First-principles data

formula	symmetry	system	theory	mean distance from Mo to its 11 nearest neighbours [Å]
TiMo	Pmma	2 + 2 superlattice	r2SCAN	2.854